At the DFT-PBEsol level, tetragonal MgNa2SiSe4 in I-42m (on the lattice of MgAg2SiSe4) shows an elastic constant C11 of 59.56 GPa, an elastic constant C12 of 51.23 GPa, an elastic constant C13 of 52.11 GPa and an elastic constant C33 of 59.68 GPa.
According to MACE-MPA-0 (machine-learned potential), tetragonal Pd2InSn in P4/mmm (remark: doubtful: the cell is unstable against strain in DFT) has an elastic constant C11 of 118.8 GPa, an elastic constant C12 of 73.15 GPa, an elastic constant C13 of 79.44 GPa, an elastic constant C33 of 91.40 GPa and an elastic constant C44 of -10.42 GPa.